According to r²SCAN, La2FeZn2Ge4 (space group #139) has a theoretical Eg of 0.00 eV.

At the r2SCAN+rVV10 level, LiTlZrSe3 (space group #11) shows a distance to the convex hull of 40 meV per atom, an atomization energy per atom of 4.27 eV/atom, a density of 5.91 g/cm³ and an E_form (SOC) of -1.228 eV/atom.